r2SCAN run on PdNiAc2 in Amm2 finished: unit cell volume (8 atoms) = 215.5 Å³
LDA run on AgIn2P in Cmcm finished: unit cell volume (Z = 4) = 330.8 Å³
PBEsol run on Mg2Ge2PSb2As in C2 finished: unit cell volume = 429.4 Å³, number of atoms in the cell = 16, volume per atom = 26.84 Å³
LDA run on CuCsC2 in P4/mmm finished: unit cell volume = 105.4 Å³, number of formula units Z = 1
r2SCAN run on Al3PtNi in P3m1 finished: unit cell volume (5 atoms) = 73.95 Å³, volume per atom = 14.79 Å³
r2SCAN run on Mg2CuAlSe4 in I-42m finished: unit cell volume (16 atoms) = 382.3 Å³
PET-OMAD-S (machine-learned potential) run on TiZr3 in Pm-3m finished: unit cell volume (4 atoms) = 83.50 Å³
PBE run on Ti3W3ZrHfSi8 in Pmm2 finished: unit cell volume (16 atoms) = 251.5 Å³
SOGGA11 run on Si2GeSn in Pmm2 finished: unit cell volume = 190.5 Å³, number of atoms in the cell = 8
r2SCAN run on Cu2LiSi in Fm-3m finished: unit cell volume (16 atoms) = 185.3 Å³
r2SCAN run on Y16RhHf15O56 in R-3m finished: unit cell volume (hexagonal axes, 264 atoms) = 3411 Å³
PBEsol run on Cd4SeTe3 in P4/mmm finished: unit cell volume = 205.7 Å³, number of formula units Z = 1